Computed values

Mg3Zn3S4Se2 (P3m1) by DFT (r2SCAN) -> conventional cell volume (12 atoms) 266.5 Å³
Mg7Rh3 (C2/m) by DFT (r2SCAN) -> conventional cell volume 341.4 Å³, number of formula units Z 2